Computed values

GGA-PBEsol gives trigonal Be4CdTe5 [P3m1] a volume of the conventional unit cell of 485.1 Å³, a number of atoms in the cell of 20 and a volume per atom of 24.26 Å³.
GGA-PBEsol gives PbTi2SnS6 [P4/mmm] a unit cell volume (10 atoms) of 206.7 Å³.
r2SCAN+rVV10 gives monoclinic C9H15NO7 [P21] a unit cell volume of 535.0 Å³, a number of formula units Z of 2 and a volume per atom of 8.360 Å³.
r²SCAN gives trigonal CuAlSe2 [P3m1] a unit cell volume (4 atoms) of 87.53 Å³.
r2SCAN+U predicts that triclinic V4O7F5 [P1] has a volume of the conventional unit cell of 200.5 Å³ and a number of formula units Z of 1.
r²SCAN predicts that Sc3SeTe2 [Immm] has a unit-cell volume of 286.6 Å³ and a number of atoms in the cell of 12.
r2SCAN, at 300 K with vibrations gives orthorhombic CeRhAs [Pnma] a unit cell volume (12 atoms) of 246.8 Å³ and a volume per atom of 20.57 Å³.
MACE-MPA-0 (machine-learned potential) predicts that tetragonal PbGeTi2O6 [I4mm] has a volume of the unit cell (20 atoms) of 285.3 Å³ and a volume per atom of 14.27 Å³.
PET-OMat-S (machine-learned potential) predicts that Ca2Fe2Ga2C [C2/m] has a cell volume of 244.6 Å³ and a number of formula units Z of 2.
r²SCAN gives monoclinic ZrIr2Zn [C2/m] a volume of the conventional unit cell (Z = 4) of 249.4 Å³.
EAM (force field) gives MgAl [R-3m] a unit cell volume (hexagonal axes, 6 atoms) of 115.5 Å³.
r²SCAN predicts that orthorhombic YZrB4 [Pmmm] has a volume of the conventional unit cell (Z = 1) of 67.02 Å³ and a volume per atom of 11.17 Å³.
r²SCAN gives tetragonal Zr5Fe4Pd [P4/mmm] a volume of the conventional unit cell (Z = 1) of 170.6 Å³.
MACE-MPA-0 (machine-learned potential) gives orthorhombic Ca2ZnO3 [Immm] a conventional cell volume (Z = 2) of 153.1 Å³.
r2SCAN+U predicts that monoclinic YMn4Am3O12 [Pm] has a unit cell volume of 236.6 Å³ and a number of atoms in the cell of 20.
r²SCAN gives hexagonal BaCeN2 [P63/mmc] a conventional cell volume of 147.4 Å³ and a number of atoms in the cell of 8.
PBE+D3(BJ) gives tetragonal SiS2 [I-42d] a unit cell volume of 251.1 Å³, a number of atoms in the cell of 12 and a volume per atom of 20.92 Å³.
TM gives cubic Hf3Pt [Pm-3n] a unit cell volume of 152.6 Å³ and a number of formula units Z of 2.
GGA-PBEsol predicts that Ga4N3P [Pm] has a unit-cell volume (8 atoms) of 106.3 Å³ and a volume per atom of 13.29 Å³.
PBE+D4 predicts that hexagonal antiperovskite Ba3NBi has a volume of the unit cell (10 atoms) of 348.7 Å³ and a volume per atom of 34.87 Å³.
PET-OMAD-S+D3(BJ) (machine-learned potential) predicts that monoclinic In3Al3P5Bi [Cm] has a volume of the unit cell of 569.8 Å³ and a number of atoms in the cell of 24.
HSE06+D3 predicts that ZrSnS3 [Pnma] has a conventional cell volume of 450.8 Å³ and a number of atoms in the cell of 20.
DFT-LDA gives Ga2Se3S2 [Cm] a unit cell volume of 308.3 Å³, a number of formula units Z of 2 and a volume per atom of 22.02 Å³.
r2SCAN+U gives PuClF2 [Cmcm] a unit cell volume (Z = 4) of 281.9 Å³.
r²SCAN predicts that hexagonal Zr6Al2P [P-62m] has a unit cell volume of 184.2 Å³, a number of atoms in the cell of 9 and a volume per atom of 20.47 Å³.
r²SCAN gives trigonal Zr3Te2S4 [P-3m1] a conventional cell volume of 238.6 Å³ and a number of formula units Z of 1.
r2SCAN+U predicts that rhombohedral NaNi2O4 [R-3m] has a unit cell volume (hexagonal axes) of 459.5 Å³ and a number of atoms in the cell of 42.
GGA-PBEsol predicts that monoclinic ordered Ga0.4Al0.6P [Cm] has a unit cell volume of 406.5 Å³ and a number of atoms in the cell of 20.
r²SCAN gives rhombohedral Fe3Co3Si2 [R3m] a conventional cell volume (hexagonal axes) of 260.4 Å³, a number of formula units Z of 3 and a volume per atom of 10.85 Å³.
GGA-PBEsol gives V4Cr3Mo2 [Cm] a cell volume (Z = 2) of 230.7 Å³.
GGA-PBEsol predicts that tetragonal SrCa2Ag [P4mm] has a volume of the conventional unit cell of 137.9 Å³ and a number of atoms in the cell of 4.
r²SCAN predicts that Hf2MoCd [P4/mmm] has a cell volume V of 78.98 Å³ and a number of atoms in the cell of 4.